First-principles data

We ran r²SCAN on ScAuSi (scandium gold silicide) (P63mc, No. 186) and found that its reflectance (450 nm) is 55 %, its reflectance (550 nm) is 54 %, its reflectance (633 nm) is 52 % and its reflectance (650 nm) is 52 %.
We ran r²SCAN on ThMn2Si2 (thorium manganese silicide) (I4/mmm, No. 139) and found that its reflectance (450 nm) is 48 %, its reflectance (550 nm) is 50 %, its reflectance (633 nm) is 55 % and its reflectance (650 nm) is 55 %.
When the Sc-Pd-Ga compound ScPd3Ga2 (P-3m1, No. 164) is calculated with r²SCAN, the reflectance (450 nm) is 38 %, the reflectance (550 nm) is 44 %, the reflectance (633 nm) is 49 % and the reflectance (650 nm) is 51 %.
We ran r²SCAN on CaRu6As4 (P-6m2) and found that its reflectance (450 nm) is 49 %, its reflectance (550 nm) is 47 %, its reflectance (633 nm) is 53 % and its reflectance (650 nm) is 53 %.
We ran r²SCAN on the Y-Sc-Mg compound YScMg (Cmcm, No. 63) and found that its reflectance (450 nm) is 56 %, its reflectance (550 nm) is 58 %, its reflectance (633 nm) is 57 % and its reflectance (650 nm) is 56 %.
We ran r²SCAN on the La-Fe-Ni compound LaFeNi2 (R-3m, No. 166) and found that its reflectance (450 nm) is 54 %, its reflectance (550 nm) is 58 %, its reflectance (633 nm) is 54 % and its reflectance (650 nm) is 55 %.
We ran r2SCAN+rVV10 on PtTa2Se4S2 (C2/m, No. 12) and found that its reflectance (450 nm) is 33 %, its reflectance (550 nm) is 33 %, its reflectance (633 nm) is 32 % and its reflectance (650 nm) is 32 %.
When the Pt-Cu-Ag compound PtCuAg2 (P4mm, No. 99) is calculated with r²SCAN, the reflectance (450 nm) is 57 %, the reflectance (550 nm) is 64 %, the reflectance (633 nm) is 64 % and the reflectance (650 nm) is 64 %.
We ran r²SCAN on La3RuPd2 (Cmmm) and found that its reflectance (450 nm) is 51 %, its reflectance (550 nm) is 57 %, its reflectance (633 nm) is 58 % and its reflectance (650 nm) is 57 %.
We ran r²SCAN on Y4AsSe3 (Cmmm, No. 65) and found that its reflectance (450 nm) is 14 %, its reflectance (550 nm) is 10 %, its reflectance (633 nm) is 52 % and its reflectance (650 nm) is 59 %.
We ran r²SCAN on the La-Ag-Au compound La3Ag3Au2 (P-62m, No. 189) and found that its reflectance (450 nm) is 46 %, its reflectance (550 nm) is 54 %, its reflectance (633 nm) is 56 % and its reflectance (650 nm) is 56 %.
We ran r2SCAN+rVV10 on C18H8N5S2 (P21/m) and found that its reflectance (450 nm) is 13 %, its reflectance (550 nm) is 36 %, its reflectance (633 nm) is 21 % and its reflectance (650 nm) is 19 %.
We ran r²SCAN on the Hf-Ta-Ni compound Hf2TaNi9 (P4/mmm, No. 123) and found that its reflectance (450 nm) is 61 %, its reflectance (550 nm) is 64 %, its reflectance (633 nm) is 60 % and its reflectance (650 nm) is 59 %.
We ran r²SCAN on the Sc-Pd-Ag compound Sc3Pd5Ag (P63/mcm, No. 193) and found that its reflectance (450 nm) is 44 %, its reflectance (550 nm) is 41 %, its reflectance (633 nm) is 41 % and its reflectance (650 nm) is 41 %.
When the Ca-Mg-Cu compound Ca2MgCu (Cmcm, No. 63) is calculated with r²SCAN, the reflectance (450 nm) is 60 %, the reflectance (550 nm) is 65 %, the reflectance (633 nm) is 66 % and the reflectance (650 nm) is 66 %.
We ran r2SCAN+rVV10 on As3Se2 (R-3m, No. 166) and found that its reflectance (450 nm) is 51 %, its reflectance (550 nm) is 47 %, its reflectance (633 nm) is 41 % and its reflectance (650 nm) is 40 %.
We ran r²SCAN on the Mg-Ag-Zn compound Mg2Ag2Zn15 (R-3m, No. 166) and found that its reflectance (450 nm) is 78 %, its reflectance (550 nm) is 77 %, its reflectance (633 nm) is 73 % and its reflectance (650 nm) is 72 %.
We ran r2SCAN+rVV10 on NbW3Te6Se2 (Pmm2) and found that its reflectance (450 nm) is 40 %, its reflectance (550 nm) is 43 %, its reflectance (633 nm) is 42 % and its reflectance (650 nm) is 42 %.
We ran r²SCAN on Hf4C2O (C2/m, No. 12) and found that its reflectance (450 nm) is 38 %, its reflectance (550 nm) is 46 %, its reflectance (633 nm) is 47 % and its reflectance (650 nm) is 47 %.
When the Pt-Cu-Au compound Pt2Cu2Au (Cmmm, No. 65) is calculated with r²SCAN, the reflectance (450 nm) is 59 %, the reflectance (550 nm) is 66 %, the reflectance (633 nm) is 70 % and the reflectance (650 nm) is 71 %.
We ran r²SCAN on the Ni-Zn compound Ni3Zn (Cmmm, No. 65) and found that its reflectance (450 nm) is 59 %, its reflectance (550 nm) is 64 %, its reflectance (633 nm) is 66 % and its reflectance (650 nm) is 66 %.
When the Ca-Rh-In compound CaRh2In5 (Immm, No. 71) is calculated with r²SCAN, the reflectance (450 nm) is 47 %, the reflectance (550 nm) is 61 %, the reflectance (633 nm) is 63 % and the reflectance (650 nm) is 63 %.
When V3Ru3Pt2 (Pmmm) is calculated with r²SCAN, the reflectance (450 nm) is 66 %, the reflectance (550 nm) is 65 %, the reflectance (633 nm) is 65 % and the reflectance (650 nm) is 64 %.
We ran r²SCAN on the Ba-Pd-In compound BaPd4In6 (I-42m, No. 121) and found that its reflectance (450 nm) is 59 %, its reflectance (550 nm) is 61 %, its reflectance (633 nm) is 60 % and its reflectance (650 nm) is 58 %.
When Cu2Ba2SbP (P-6m2, No. 187) is calculated with r2SCAN+rVV10, the reflectance (450 nm) is 35 %, the reflectance (550 nm) is 40 %, the reflectance (633 nm) is 39 % and the reflectance (650 nm) is 40 %.
When Zr3HfCN3 (Pm-3m, No. 221) is calculated with r²SCAN, the reflectance (450 nm) is 12 %, the reflectance (550 nm) is 80 %, the reflectance (633 nm) is 85 % and the reflectance (650 nm) is 86 %.
When the V-Au-Al compound V6AuAl (Pm-3, No. 200) is calculated with r²SCAN, the reflectance (450 nm) is 58 %, the reflectance (550 nm) is 61 %, the reflectance (633 nm) is 60 % and the reflectance (650 nm) is 60 %.
When Y4Ag2In5 (P2/m) is calculated with r²SCAN, the reflectance (450 nm) is 50 %, the reflectance (550 nm) is 50 %, the reflectance (633 nm) is 50 % and the reflectance (650 nm) is 51 %.
We ran r²SCAN on FeRuRh2 (P4/mmm) and found that its reflectance (450 nm) is 74 %, its reflectance (550 nm) is 75 %, its reflectance (633 nm) is 76 % and its reflectance (650 nm) is 76 %.
When the Hf-Zr-Rh compound HfZr2Rh (P4/mmm, No. 123) is calculated with r²SCAN, the reflectance (450 nm) is 51 %, the reflectance (550 nm) is 62 %, the reflectance (633 nm) is 61 % and the reflectance (650 nm) is 60 %.
We ran r²SCAN on LaZn2Al3 (P6/mmm) and found that its reflectance (450 nm) is 64 %, its reflectance (550 nm) is 65 %, its reflectance (633 nm) is 64 % and its reflectance (650 nm) is 64 %.
When LiCoAs (lithium cobalt arsenide) (P4/nmm, No. 129) is calculated with r²SCAN, the reflectance (450 nm) is 38 %, the reflectance (550 nm) is 44 %, the reflectance (633 nm) is 44 % and the reflectance (650 nm) is 44 %.